Computed values

Formula & Symmetry & Case & Functional & Remark & Result \\
\hline
BiIrS & P213 & Bi vacancy & r²SCAN with HSE06 band edges & - & unpaired-spin count for q = +2 1; unpaired-spin count for q = +1 0.00; unpaired-spin count for q = 0 1; unpaired-spin count for q = -1 2; unpaired-spin count for q = -2 1 \\
Fe1 O6 Sr2 U1 (001) & No. 14 & a half-occupied layer of Sr$_{2}$O$_{2}$ termination above 2 O & r²SCAN+U & - & surface formation energy 1.11 J m⁻² \\
RuO2 & Pa-3 & (100) surface, ending in O over Ru & r²SCAN & - & outward relaxation of surface O atoms relative to the slab center -0.05 Å \\
Hf4 Ir3 V1 & No. 139 & - & r²SCAN & - & normalized volume derivative of the magnetic moment, (V/M)(dM/dV) 3.63; hydrostatic bulk modulus 186 GPa \\
Sc1 Si1 Zn11 & No. 12 & - & r²SCAN & - & principal EFG component V$_{zz}$ at the Sc site 1.15 ×10²¹ V/m²; electric field gradient asymmetry η at the scandium nucleus 0.21; magnitude of C$_{Q}$(Sc) 6.10 MHz; maximum scandium nuclear quadrupole resonance (NQR) frequency 1.30 MHz; principal EFG component V$_{zz}$ at the Si site 0.62 ×10²¹ V/m²; electric field gradient asymmetry η at the silicon nucleus 0.45 \\
RbNa2BiF6 & R3 & - & r²SCAN shifted to the HSE06 gap & - & direct absorption onset at α = 1 μm⁻¹ 6.38 eV; theoretical onset–gap separation (E$_{onset}$ − E$_{gap}$) 0.05 eV; direct absorption onset at α = 10 μm⁻¹ 6.68 eV; α at 589 nm (direct transitions only) 0.00 per μm; ideal solar conversion efficiency of a 0.5 micron thick PV cell without phonon-assisted absorption 0.0 % \\
Pb3SnS4 & R-3m & (10-10) surface, 6.0 Å film & LDA & - & CBM depth below vacuum 4.50 eV \\
SrNiP2O7 & P21/c & - & r²SCAN+U & - & specific isochoric heat capacity c$_{v}$ at T = 298 K 0.567 J/g·K \\
SiSe2 & I-42d & - & r²SCAN and r²SCAN+rVV10 & - & electronic dielectric constant 5.98; phonon contribution to the static permittivity 2.12; optical refractive index 2.45; optical anisotropy Δn 0.023; sub-bandgap reflectance 0.176; optical polarizability 11.4 Å³ per formula unit \\
Ca2 O18 Ra1 Sn3 Te3 & No. 149 & - & r²SCAN & - & formation energy -1.96 eV atom⁻¹ \\
YBi3O6 & Ia-3 & (110) surface & r²SCAN & - & surface formation energy 0.39 J m⁻² \\
vacancy-ordered double perovskite Rb$_{2}$SeBr$_{6}$ & - & -2.4% uniaxial strain along [111] & r²SCAN & doubtful & reciprocal of the direction-averaged inverse hole effective mass 1.095 m₀ \\